Computed values

Formula, Space group, Theory, Total magnetic moment [μB/formula unit]
Hf5Ga3, P63/mcm, PBE, 0.00